Task: estimate the phonons alone in PBEsol, with the spins held in order, at 300 K result for Fe7Ni2 (space group Fmmm).
Answer: phonon contribution to the electrical resistivity at 300 K 7.16 μΩ cm and electronic mean free path ℓ (300 K, phonon scattering only) 19.7 nm

Experimentally, Mn3O4 (I41/amd) has a thermal conductivity of 7.23 W/(m K) (ceramic, 310.9 K, bulk density 4.21 g/cm3, not fully dense).
Task: estimate the r2SCAN+U result for α-Mn3O4 (absolute temperature 300 K).
Answer: a-axis lattice thermal conductivity 16 W/(m K), lattice thermal conductivity along [010] 16 W/(m K) and lattice part of the thermal conductivity along c 8.4 W/(m K)

Task: estimate the hybrid DFT (HSE06) result for ordered Mg0.5Cd0.5Se (space group No. 8).
Answer: calculated band gap 2.5 eV

Task: estimate the r2SCAN+rVV10 shifted to the HSE06 gap result for LiNpBr5 (space group No. 15).
Answer: refractive index n for 589 nm light polarised at 59° to the c axis 1.89, refractive index for 589 nm light polarised parallel to the b-axis 1.95 and refractive index for 589 nm light polarised at an angle of 31° to the a-axis 1.97

Task: estimate the r2SCAN+rVV10 shifted to the HSE06 gap result for AgSH (space group Aem2).
Answer: static index of refraction (electronic only) 2.27, electronic part of the relative permittivity (εel) 5.14, n(589 nm) 2.41, birefringence in the long-wavelength limit 0.094, Δn at 589 nm 0.176 and direct absorption onset at α = 1 μm⁻¹ 2.79 eV

Q: What does DFT (r2SCAN) give for Ta2NbC2S (space group No. 194)?
A: The volumetric mass density is 11.21 g/cm³, the decomposition energy ΔEd (compound minus competing phases) is 158 meV/atom, the cohesive energy is 7.45 eV per atom and the D(EF) is 0.29 per eV per atom.

Q: What does DFT (r2SCAN) give for NiAsSe(110) surface (space group No. 198) (half a layer of Se termination above Ni2AsSe)?
A: The outward displacement of the outermost Se atoms relative to the slab centre is 0.03 angstrom.

Q: What does DFT (r2SCAN) give for AgCuHgSnS4 (space group No. 82) (absolute temperature 300 K)?
A: The cubic anharmonicity of the forces at classical thermal amplitudes as a percentage of the harmonic term is 25, the four-phonon percentage of the total scattering rate of heat-carrying phonons is 33 and the percentage contribution of tunneling to thermal conductivity is 11.

Task: estimate the DFT (r2SCAN) result for CaPd2Zn2 (space group I4/mmm).
Answer: imaginary part of the interband dielectric function at 0.5 eV 66, imaginary part of the interband dielectric function at 0.75 eV 57, imaginary part of the interband dielectric function at 1 eV 41, imaginary part of the interband dielectric function at 1.25 eV 32, imaginary part of the interband dielectric function at 1.5 eV 23 and imaginary part of the interband dielectric function at 2 eV 11

Task: estimate the r2SCAN+rVV10 result for SbPS4 (space group No. 20).
Answer: closest P–S contact distance 2.01 angstrom and closest Sb–S contact distance 2.54 angstrom

Q: What does HSE12 give for the (100) surface of KNaSmTaO5 (space group P4/nmm) (5.7 Å film)?
A: The largest on-site spin moment is 4.867 Bohr magnetons.

Task: estimate the DFT (r2SCAN) result for Sc6MgZn5 (space group No. 71).
Answer: average Bader volume of Sc 13.0 Å³, average Bader volume of Mg 10.0 Å³ and average Bader volume of Zn 28.3 Å³

Q: What does MACE-MPA-0 (machine-learned potential) give for TiZn2Si (space group P4/mmm) (+2% biaxial strain in the (001) plane, other dimensions held)?
A: The lowest ω_opt(Γ) (< 0 if imaginary) is 126.3 cm-1.

Q: What does r2SCAN+rVV10 give for TlAgScCl6 (space group C2)?
A: The E_form is -1.6 eV per atom.

Q: What does DFT (r2SCAN) give for α-Sr2GeN2?
A: The solar absorptance of an opaque sample is 73 %, the daylight transmittance of a 10 nm film is 73 %, the width of the hyperbolic region is 0.52 eV and the avg. Im ε_inter for λ from 800 to 2500 nm is 4.7.

Q: What does r2SCAN+U and HSE06 give for NiMnP2O7 (space group No. 5) (remark: signs depend on the cell's orientation)?
A: The piezoelectric strain constant d34 is -5.9 pC/N and the piezoelectric strain constant d36 is -15.8 pC/N.

Task: estimate the r2SCAN+rVV10 result for C16H36Ag2N8O8 (space group No. 2).
Answer: closest O–H contact distance 0.98 angstrom, closest C–H contact distance 1.09 angstrom, closest C–O contact distance 1.26 angstrom, closest C–N contact distance 1.46 angstrom and closest Ag–O contact distance 2.35 angstrom

Q: What does HSE06+SOC give for p-type transport in YBi2O4Br (space group No. 123)?
A: The absolute Seebeck coefficient S(T = 900 K) at doping level N = 1e+18 cm⁻³ is 728 μV/K, the absolute Seebeck coefficient S(T = 900 K) at doping level N = 1e+19 cm⁻³ is 530 μV/K, the absolute Seebeck coefficient S(T = 900 K) at doping level N = 1e+20 cm⁻³ is 335 μV/K and the absolute Seebeck coefficient S(T = 900 K) at doping level N = 1e+21 cm⁻³ is 159 μV/K.

Q: What does DFT (r2SCAN) give for CuAl2O4 (space group No. 227) (P = 6 GPa)?
A: The electronic density of states near the Fermi level (within about 0.4 eV) is 0.419 states/eV per atom, the spin polarization around the Fermi energy is -96.58 % and the largest on-site spin moment is 0.670 Bohr magnetons.

Q: What does r2SCAN+U give for SrMg2NiF8 (space group No. 65)?
A: The magnitude of the Mg quadrupole coupling constant is 6.62 MHz, the frequency of the uppermost Mg NQR line is 1.80 MHz, the electric field gradient Vzz at Ni is 2.68 ×10²¹ V/m², the η of the EFG at Ni is 0.07, the magnitude of the Ni quadrupole coupling constant is 10.5 MHz and the frequency of the uppermost Ni NQR line is 5.24 MHz.

Q: What does DFT-PBEsol give for Y2MgS3 (space group No. 164)?
A: The square-wire resistivity ρ (w = 8 nm, T = 300 K) is 45.1 μΩ cm.

Q: What does DFT (r2SCAN) give for Lu2CdS4 (space group Fd-3m)?
A: The upper limit of the phonon spectrum is 349 cm-1, the phonon band centre is 182 cm-1, the θD (from mean phonon frequency) is 350 K, the width of the largest phonon bandgap is 31 cm-1, the ZPVE is 33.9 meV/atom and the constant-volume specific heat capacity at 298 K is 0.274 J/g·K.

In experiments on MgV2O4 (magnesiocoulsonite, Fd-3m), the density is 4.31 g/cm³.
Q: What does r2SCAN+U give for MgV2O4 (space group P1)?
A: The convex hull distance ΔE_hull is 52 meV/atom and the volumetric mass density is 4.24 g/cm³.

Q: What does r2SCAN+rVV10 with HSE06 band edges give for a vacant P site in Sr2ZnP2 (space group No. 36) (Wyck. 4a, frac. coords. 0 0.44 0.8, most defect-favoring growth limit) (remark: further charges may be stable)?
A: The formation energy in the +2 charge state with the Fermi level at the valence band maximum is -0.14 eV, the formation energy in the +1 charge state with the Fermi level at the valence band maximum is 0.43 eV, the formation energy in the 0 charge state with the Fermi level at the valence band maximum is 1.58 eV and the formation energy in the -1 charge state with the Fermi level at the valence band maximum is 3.01 eV.

Task: estimate the r2SCAN+SOC result for p-type transport in BaCaAs2O7 (space group No. 2) (remark: The holes are so heavy that they may hop rather than move in bands, which the calculation assumes).
Answer: (S²σ/τ)_max at T = 300 K 7.3 ×10¹⁰ W/(m K² s), (S²σ/τ)_max at T = 600 K 8.0 ×10¹⁰ W/(m K² s) and (S²σ/τ)_max at T = 900 K 7.9 ×10¹⁰ W/(m K² s)

Q: What does DFT (r2SCAN) give for Y3Zn2In4 (space group No. 12)?
A: The C11 is 140 GPa, the C12 is 41.8 GPa, the C13 is 25.9 GPa, the C22 is 151 GPa, the C23 is 40.9 GPa and the C33 is 130 GPa.

Task: estimate the r2SCAN+rVV10 with HSE06 band edges result for AuSn(10-11) on top of Ag2GeS3(100) (remark: this method failed a lab check: a barrier's change between two metals on one substrate).
Answer: electron barrier height 0.355 eV and hole barrier height 1.27 eV

Q: What does DFT (r2SCAN) give for Yb(HF)(BF4)2F (space group No. 11)?
A: The total magnetic moment per atom is 0.1 μB per atom.

Q: What does r2SCAN+U give for Ba2FeScO6 (space group Fm-3m)?
A: The vibrational free energy at 50 K is 56 meV/atom, the vibrational free energy at 100 K is 55 meV/atom, the vibrational free energy at 200 K is 45 meV/atom, the vibrational free energy at 298 K is 27 meV/atom, the vibrational free energy at 600 K is -66 meV/atom and the vibrational free energy at 1000 K is -246 meV/atom.

Task: estimate the DFT (r2SCAN) result for CsBrF2 (space group No. 58) (P = 8 GPa).
Answer: atomic volume 20 Å^3/atom

Task: estimate the hybrid DFT (HSE06) result for a free-standing 2D crystal of PdTa2Te6 (space group No. 12) (layer count 2).
Answer: calculated band gap 0.0 eV

Task: estimate the DFT (r2SCAN) result for lorenzenite (Na2Ti2Si2O9).
Answer: DOS effective mass md* of the conduction band 9.6 m₀, 300 K effective density of conduction-band states NC 7.4e+20 per cm³, spacing of the two lowest CBs 0.00 eV, mh* 7.5 m₀, valence band DOS mass 15 m₀ and VB effective density of states at 300 K 1.4e+21 per cm³